With r²SCAN+U, we obtain for IrFeBi₂O₈ in Cmmm a shear modulus of 68.5 GPa, a Young's modulus of 178 GPa, a Poisson ratio of 0.30, a density of 8.65 g/cm³, a hydrostatic bulk modulus of 141 GPa and a universal anisotropy index of 2.1.
Calculations on MgMo₂O₁₀P₂ in P1 with r²SCAN+U yield a shear modulus of 47.0 GPa, a Young's modulus of 120 GPa, a Poisson ratio of 0.28, a density of 3.87 g/cm³, a hydrostatic bulk modulus of 88.0 GPa and a universal anisotropy index of 1.3.
Calculations on Li2Mg2Ni2IrO8 in Cmm2 with r²SCAN+U yield a shear modulus of 74 GPa and a Young's modulus of 186 GPa.
With r²SCAN+rVV10, we obtain for BiLa₂Te in R3̄m a shear modulus of 30.3 GPa, a Young's modulus of 77.0 GPa, a Poisson ratio of 0.27, a density of 7.27 g/cm³, a hydrostatic bulk modulus of 56.6 GPa and a universal anisotropy index of 2.5.
Calculations on Sc3RhInAl2Ge2 in Amm2 with r2SCAN meta-GGA yield a shear modulus of 73.1 GPa, a Young's modulus of 179 GPa, a Poisson ratio of 0.22, a density of 5.63 g/cm³, a hydrostatic bulk modulus of 108 GPa and a universal anisotropy index of 0.16.
With r2SCAN meta-GGA, we obtain for Pd₄La₃Si₂ in C2/m a shear modulus of 21.9 GPa, a Young's modulus of 60.9 GPa, a Poisson ratio of 0.39, a density of 7.36 g/cm³, a hydrostatic bulk modulus of 89.2 GPa and a universal anisotropy index of 0.80.
Calculations on BiAgLaSb in P4/nmm with r²SCAN+rVV10 yield a shear modulus of 34.9 GPa, a Young's modulus of 88.9 GPa, a Poisson ratio of 0.27, a density of 8.77 g/cm³, a hydrostatic bulk modulus of 63.8 GPa and a universal anisotropy index of 0.36.
Calculations on Pd₄Ti₂ZrP₄ in Pm with r2SCAN meta-GGA yield a shear modulus of 67.4 GPa, a Young's modulus of 176 GPa, a Poisson ratio of 0.31, a density of 7.03 g/cm³, a hydrostatic bulk modulus of 152 GPa and a universal anisotropy index of 0.26.